With r2SCAN+rVV10 shifted to the HSE06 gap, we obtain for Ba₂OBrF in No. 156 a threshold energy for direct absorption of 1 per micrometer of 5.08 eV, a theoretical onset–gap separation (E_onset − E_gap) of 0.50 eV, a threshold energy for direct absorption of 10 per micrometer of 5.29 eV, a direct absorption coefficient at 589 nm of 0.00 per μm and an ideal PCE at 0.5 μm absorber thickness (direct transitions only) of 0.0 %.
Calculations on Ce2Ge3O9 in P-1 with r2SCAN+U shifted to the HSE06 gap yield a threshold energy for direct absorption of 1 per micrometer of 5.10 eV, a theoretical onset–gap separation (E_onset − E_gap) of 2.20 eV, a threshold energy for direct absorption of 10 per micrometer of 6.47 eV, a direct absorption coefficient at 589 nm of 0.00 per μm and an ideal PCE at 0.5 μm absorber thickness (direct transitions only) of 0.8 %.
With r2SCAN+U+rVV10 shifted to the HSE06 gap, we obtain for Cs2MnCl4 in P21/m a threshold energy for direct absorption of 1 per micrometer of 5.70 eV, a theoretical onset–gap separation (E_onset − E_gap) of 0.35 eV, a threshold energy for direct absorption of 10 per micrometer of 6.59 eV, a direct absorption coefficient at 589 nm of 0.00 per μm and an ideal PCE at 0.5 μm absorber thickness (direct transitions only) of 0.0 %.
Calculations on ordered Ga₀.₅Al₀.₅PO₄ in No. 5 with r2SCAN shifted to the HSE06 gap yield a threshold energy for direct absorption of 1 per micrometer of 7.74 eV, a theoretical onset–gap separation (E_onset − E_gap) of 0.76 eV, a threshold energy for direct absorption of 10 per micrometer of 8.57 eV, a direct absorption coefficient at 589 nm of 0.00 per μm and an ideal PCE at 0.5 μm absorber thickness (direct transitions only) of 0.0 %.
With r2SCAN shifted to the HSE06 gap, we obtain for Mo₄ThK₄O₁₆ in No. 88 a threshold energy for direct absorption of 1 per micrometer of 5.64 eV, a theoretical onset–gap separation (E_onset − E_gap) of 0.09 eV, a threshold energy for direct absorption of 10 per micrometer of 5.77 eV, a direct absorption coefficient at 589 nm of 0.00 per μm and an ideal PCE at 0.5 μm absorber thickness (direct transitions only) of 0.0 %.
Calculations on Pb8Y6OF32 in R-3 with r2SCAN shifted to the HSE06 gap + SOC yield a threshold energy for direct absorption of 1 per micrometer of 5.05 eV, a theoretical onset–gap separation (E_onset − E_gap) of 0.02 eV, a threshold energy for direct absorption of 10 per micrometer of 5.05 eV, a direct absorption coefficient at 589 nm of 0.00 per μm and an ideal PCE at 0.5 μm absorber thickness (direct transitions only) of 0.0 %.
Calculations on AuCs₄Br₂Cl in No. 10 with r2SCAN+rVV10 shifted to the HSE06 gap yield a threshold energy for direct absorption of 1 per micrometer of 4.08 eV, a theoretical onset–gap separation (E_onset − E_gap) of 0.12 eV, a threshold energy for direct absorption of 10 per micrometer of 4.15 eV, a direct absorption coefficient at 589 nm of 0.00 per μm and an ideal PCE at 0.5 μm absorber thickness (direct transitions only) of 0.0 %.
With r2SCAN+rVV10 shifted to the HSE06 gap, we obtain for C₉H₁₂ClN in No. 2 a threshold energy for direct absorption of 1 per micrometer of 3.96 eV, a theoretical onset–gap separation (E_onset − E_gap) of 0.04 eV, a threshold energy for direct absorption of 10 per micrometer of 4.18 eV, a direct absorption coefficient at 589 nm of 0.00 per μm and an ideal PCE at 0.5 μm absorber thickness (direct transitions only) of 0.0 %.